According to HSE12s, a sheet of W4NbS10 (Cm, #8) (1L) has a density of states within about 0.2 eV of the Fermi level of 0.183 states/eV per atom.
At the PBEsol level, AlNi2Mg (Fm-3m, #225) shows a density of states within about 0.2 eV of the Fermi level of 0.560 states/eV per atom, a mean Fermi velocity of 5.814 10⁵ m/s, a shear modulus (Hill average) of 56.71 GPa, a Young's modulus (Hill average) of 149.2 GPa, an energy relative to the P4/mmm structure of 23.17 meV/atom and a Poisson's ratio (Hill average) of 0.315.